Simulation summary

* trigonal Au10Ga2Al33N35 (space group P3m1, trigonal): r²SCAN frequency of the lowest Γ-point optical mode 9 cm⁻¹, frequency of the highest optical mode at q = 0 neglecting LO–TO splitting 899 cm⁻¹